Simulation summary

compound & symmetry & theory & result & expt. \\
\hline
Cu$_7$Be$_6$ & P4/m, no. 83 & DFT-r2SCAN & rigidity modulus 68 GPa; Young's modulus (Y) 178 GPa & - \\
Pr$_2$Rh$_5$B$_4$ & Fmmm, no. 69 & DFT-r2SCAN & rigidity modulus 94 GPa; Young's modulus (Y) 241 GPa & - \\
Ba2LaVO6 & Fm-3m & DFT-r2SCAN & rigidity modulus 51.3 GPa; Young's modulus (Y) 137 GPa; Poisson's ratio ν 0.33; density ρ 6.11 g/cc; bulk modulus −V(∂P/∂V) 138 GPa; universal anisotropy 1.2 & - \\
SrInF$_5$ & C2/c, no. 15 & DFT-r2SCAN & rigidity modulus 23.1 GPa; Young's modulus (Y) 62.0 GPa; Poisson's ratio ν 0.34; density ρ 3.96 g/cc; bulk modulus −V(∂P/∂V) 66.1 GPa; universal anisotropy 7.8 & - \\
Hf4C2AsSe & P-6m2 & DFT-r2SCAN & rigidity modulus 120 GPa; Young's modulus (Y) 294 GPa; Poisson's ratio ν 0.22; density ρ 11.7 g/cc; bulk modulus −V(∂P/∂V) 175 GPa; universal anisotropy 0.13 & - \\
GaV2O4 & I41/amd & r2SCAN+U & rigidity modulus 71.2 GPa; Young's modulus (Y) 192 GPa; Poisson's ratio ν 0.35; density ρ 5.32 g/cc; bulk modulus −V(∂P/∂V) 206 GPa; universal anisotropy 0.28 & - \\
Nb$_2$Ga$_5$ & P4/mbm, no. 127 & DFT-r2SCAN & rigidity modulus 84.5 GPa; Young's modulus (Y) 206 GPa; Poisson's ratio ν 0.22; density ρ 7.45 g/cc; bulk modulus −V(∂P/∂V) 120 GPa; universal anisotropy 0.10 & - \\
cubic antiperovskite Ca3GeO & Pm-3m & DFT-r2SCAN & rigidity modulus 55.6 GPa; Young's modulus (Y) 130 GPa; Poisson's ratio ν 0.17; density ρ 3.33 g/cc; bulk modulus −V(∂P/∂V) 64.6 GPa; universal anisotropy 0.01 & - \\
Fe$_8$Co$_2$Ga & C2/m, no. 12 & DFT-r2SCAN & rigidity modulus 88 GPa; Young's modulus (Y) 225 GPa & - \\
RaIn2P2 & P63/mmc & r2SCAN+rVV10 & rigidity modulus 34 GPa; Young's modulus (Y) 84 GPa & - \\
La$_2$As$_4$O$_9$ & P$\bar{1}$, no. 2 & DFT-r2SCAN & rigidity modulus 21.9 GPa; Young's modulus (Y) 53.3 GPa; Poisson's ratio ν 0.22; density ρ 4.83 g/cc; bulk modulus −V(∂P/∂V) 23.5 GPa; universal anisotropy 2.8 & - \\
Hf2TiPd4As4 & Pm & DFT-r2SCAN & rigidity modulus 53.6 GPa; Young's modulus (Y) 142 GPa; Poisson's ratio ν 0.33; density ρ 9.72 g/cc; bulk modulus −V(∂P/∂V) 136 GPa; universal anisotropy 0.26 & - \\
Sr$_2$AgBi$_2$ & C2/m, no. 12 & r2SCAN+rVV10 & rigidity modulus 18.8 GPa; Young's modulus (Y) 48.6 GPa; Poisson's ratio ν 0.29; density ρ 7.28 g/cc; bulk modulus −V(∂P/∂V) 38.4 GPa; universal anisotropy 0.19 & - \\
Rb$_3$ZnBr$_5$ & Pnma, no. 62 & r2SCAN+rVV10 & rigidity modulus 8.1 GPa; Young's modulus (Y) 20.8 GPa; Poisson's ratio ν 0.28; density ρ 3.89 g/cc; bulk modulus −V(∂P/∂V) 15.8 GPa; universal anisotropy 0.24 & Rb3ZnBr5 (phase not stated): density = 3.708 g/cm³ (pycnometry) \\
Sc$_2$O$_2$S & P6$_3$/mmc, no. 194 & DFT-r2SCAN & rigidity modulus 74.9 GPa; Young's modulus (Y) 193 GPa; Poisson's ratio ν 0.29; density ρ 3.78 g/cc; bulk modulus −V(∂P/∂V) 151 GPa; universal anisotropy 0.10 & - \\
BaAg$_6$F$_{12}$ & R$\bar{3}$m, no. 166 & DFT-r2SCAN & rigidity modulus 16.7 GPa; Young's modulus (Y) 46.1 GPa; Poisson's ratio ν 0.38; density ρ 6.07 g/cc; bulk modulus −V(∂P/∂V) 49.3 GPa; universal anisotropy 5.2 & - \\
AuSbTe & C2/m, no. 12 & r2SCAN+rVV10 & rigidity modulus 10 GPa; Young's modulus (Y) 27 GPa & - \\
NaBa$_2$La$_4$Zn$_{14}$Al$_6$ & I4/mmm, no. 139 & r2SCAN+rVV10 & rigidity modulus 28 GPa; Young's modulus (Y) 69 GPa & - \\
Ce$_2$O$_2$Se & I4/mmm, no. 139 & DFT-r2SCAN & rigidity modulus 28 GPa; Young's modulus (Y) 76 GPa & - \\
Sr$_2$Pd$_2$Sn$_3$ & C2/m, no. 12 & DFT-r2SCAN & rigidity modulus 23.5 GPa; Young's modulus (Y) 61.8 GPa; Poisson's ratio ν 0.31; density ρ 6.97 g/cc; bulk modulus −V(∂P/∂V) 53.2 GPa; universal anisotropy 0.79 & - \\
Ni$_2$MnO$_3$ & P$\bar{3}$m1, no. 164 & DFT-r2SCAN & rigidity modulus 86 GPa; Young's modulus (Y) 225 GPa & - \\
La$_7$Hf & Fm$\bar{3}$m, no. 225 & DFT-r2SCAN & rigidity modulus 13.4 GPa; Young's modulus (Y) 34.5 GPa; Poisson's ratio ν 0.29; density ρ 6.97 g/cc; bulk modulus −V(∂P/∂V) 27.6 GPa; universal anisotropy 0.92 & - \\
Eu$_2$W$_3$O$_{12}$ & C2/c, no. 15 & DFT-r2SCAN & rigidity modulus 34.2 GPa; Young's modulus (Y) 88.5 GPa; Poisson's ratio ν 0.29; density ρ 7.32 g/cc; bulk modulus −V(∂P/∂V) 70.8 GPa; universal anisotropy 0.61 & density = 7440 kg/m³, or 7.44 g/cm³ \\
SrMg$_7$Zn$_5$ & Imm2, no. 44 & DFT-r2SCAN & rigidity modulus 32.7 GPa; Young's modulus (Y) 80.3 GPa; Poisson's ratio ν 0.23; density ρ 3.75 g/cc; bulk modulus −V(∂P/∂V) 49.0 GPa; universal anisotropy 0.14 & - \\
GdIrAl2 intermetallic & Cmcm, orthorhombic & DFT-r2SCAN & rigidity modulus 50 GPa; Young's modulus (Y) 128 GPa & - \\
Y$_7$Te$_2$ & Pnma, no. 62 & r2SCAN+rVV10 & rigidity modulus 28 GPa; Young's modulus (Y) 71 GPa & - \\